Calculated properties

r²SCAN gives ordered Mg₂.₅Zn₀.₅Ga (P6₃/mmc) an energy above hull of 52 meV/atom, a cohesive energy of 2.06 eV/atom, a states at Fermi level of 0.27 per eV per atom, an unenhanced Sommerfeld coefficient of 2.52 mJ/(mol K²) and a density of 3.34 g/cm³.
r²SCAN predicts that YMgAgAu (F-43m) has an energy above hull of 19 meV/atom, a cohesive energy of 3.60 eV/atom, a states at Fermi level of 0.54 per eV per atom, an unenhanced Sommerfeld coefficient of 5.12 mJ/(mol K²), a density of 8.38 g/cm³ and a formation energy with spin-orbit coupling of -0.578 eV/atom.
PBEsol+DMFT gives Sc₄TiIn₅ (101) (P4/mmm) (9.3-Å-thick slab) an electronic heat capacity coefficient γ of 29.83 mJ/(mol K²).
r2SCAN, harmonic, at constant volume gives MAX-phase V₂GaN a harmonic heat capacity at 298 K by r2SCAN of 82.0 J/(mol K).